Computed values

trigonal SrMgIn₂Zn₂ (P3̄m1); DFT (r2SCAN); (ρλ)_c: 21.86 10⁻¹⁶ Ω m²
ZrTiAg (P4/nmm); DFT (r2SCAN); (ρλ)_c: 18.52 10⁻¹⁶ Ω m²
tetragonal HfTa₃P₂ (I4mm); DFT-PBEsol; (ρλ)_c: 12.40 10⁻¹⁶ Ω m²
tetragonal Ca₃Ag₂Si (P4/mmm); DFT-PBEsol; (ρλ)_c: 24.89 10⁻¹⁶ Ω m²
tetragonal BaAu₂BAs (I4mm), cell parameters taken from BaIr₂BAs; DFT (r2SCAN); (ρλ)_c: 21.65 10⁻¹⁶ Ω m²
tetragonal SrZn₂SnSi (I4mm); DFT-PBEsol; (ρλ)_c: 37.83 10⁻¹⁶ Ω m²